DFT results

DFT (r2SCAN) predicts that orthorhombic strontium lanthanum copper oxide SrLa3Cu2O8 (space group Amm2, No. 38) has a magnetic moment of 1.00 μB/formula unit.
DFT (r2SCAN) predicts that Rh5Be4Ge (space group R-3m) has a total spin moment of 0.00 μB/formula unit.
DFT (r2SCAN) predicts that tetragonal intermetallic MnCuAl2 (space group P4/mmm, No. 123) (remark: other calculations of this phase find no net moment) has a net moment of 2.81 μB/formula unit.
DFT (PBEsol) predicts that orthorhombic iron cobalt boride FeCoB2 (space group Pmn21, No. 31) has a total magnetic moment per formula unit of 1.11 μB.
r2SCAN+rVV10 gives orthorhombic intermetallic ScZr2Bi (space group Cmcm, No. 63) a total magnetic moment per formula unit of 0.00 μB.
DFT (r2SCAN) gives tetragonal intermetallic Co8In (space group I4/mmm, No. 139) a magnetic moment per formula unit of 14.02 μB.
r2SCAN+rVV10 gives monoclinic silver gold fluoride AgAuF5 (space group C2/c, No. 15) a net moment per formula unit of 0.00 μB.
DFT (PBE) predicts that hexagonal zirconium beryllium arsenide Zr2BeAs2 (space group P-6m2, No. 187) has a magnetic moment of 0.00 μB per formula unit.
DFT (PBE) predicts that Ho3Mg3RhAu2 (space group P-62m) (remark: 4f moments left out) has a magnetic moment of 0.00 μB per formula unit.
HSEsol predicts that cubic potassium tantalum oxide KTaO3 (space group Pm-3m, No. 221) has a net magnetic moment of 0.00 μB/formula unit.
SCAN+rVV10 gives L12 VPd3 (remark: not the ground state; doubtful) a total spin moment of 1.29 μB/formula unit.
DFT (r2SCAN) gives hexagonal intermetallic KCaAg10 (space group P6/mmm, No. 191) a net magnetic moment of 0.00 μB/formula unit.
DFT (r2SCAN) predicts that monoclinic scandium tantalum carbide Sc6Ta2C7 (space group C2/m, No. 12) (remark: the magnetic order is undecided) has a magnetic moment per formula unit of 0.95 μB.
DFT (r2SCAN) predicts that Hf7RuPd16Sn8 (space group Fm-3m) has a magnetic moment of 1.94 μB per formula unit.
DFT (PBE) gives orthorhombic lithium rhenium nitride Li2ReN3 (space group Cmc21, No. 36) a magnetic moment of 0.00 μB/formula unit.
DFT (r2SCAN) predicts that tetragonal intermetallic TiVFe6 (space group P4/mmm, No. 123) has a total magnetic moment of 10.70 μB per formula unit.
DFT (r2SCAN) predicts that YNi3ZnB (space group P6/mmm) has a net magnetic moment of 0.00 μB/formula unit.
r2SCAN+rVV10 predicts that kotulskite (PdTe) (space group P63/mmc, No. 194) has a total spin moment per formula unit of 0.00 μB.
DFT (PBEsol) gives tetragonal dysprosium manganese silicide DyMn2Si2 (space group I4/mmm, No. 139) (remark: other calculations of this phase find no net moment) a magnetic moment per formula unit of 8.20 μB.
DFT (r2SCAN) gives Sr2Pd2Ag15 (space group R-3m) a magnetic moment of 0.00 μB/formula unit.
mBEEF predicts that Li3UO4 (space group I4/mmm) (remark: other calculations of this phase find no net moment) has a net magnetic moment of 1.00 μB/formula unit.
hybrid DFT (HSE06) predicts that orthorhombic Bi(CO3)F (space group Pnma, No. 62) has a magnetic moment of 0.00 μB/formula unit.
DFT (r2SCAN) gives cubic zirconium titanium nitride Zr6TiN8 (space group Fm-3m, No. 225) a magnetic moment of 0.00 μB/formula unit.
WC gives L10 NiPt (space group P4/mmm, No. 123) a total magnetic moment of 1.02 μB/formula unit.
DFT (r2SCAN) predicts that cubic intermetallic Ho4PtGa12 (space group Im-3m, No. 229) (remark: 4f moments left out) has a magnetic moment of 0.00 μB per formula unit.
vdW-DF gives NaMoCl6 (space group R-3) (remark: another spin order may be lower) a total magnetic moment per formula unit of 1.00 μB.
r2SCAN+U predicts that rhombohedral CoGeF6 (space group R-3, No. 148) has a magnetic moment of 0.00 μB/formula unit.
DFT (r2SCAN) predicts that Ba2Zr7O16 (space group P63/m) has a total spin moment of 0.00 μB per formula unit.
DFT (r2SCAN) predicts that orthorhombic chromium plutonium sulfide CrPuS3 (space group Pnma, No. 62) has a total magnetic moment of 5.0 μB per formula unit.
hybrid DFT (HSE06) gives K18VAs5S24 (space group P-4) a total magnetic moment of 0.00 μB per formula unit.
DFT (r2SCAN) gives Sc6CuAs2 (space group P-62m) a magnetic moment of 5.54 μB per formula unit.
DFT (r2SCAN) gives hexagonal zirconium tungsten nitride ZrW3N6 (space group P63/mcm, No. 193) a magnetic moment of 0.00 μB/formula unit.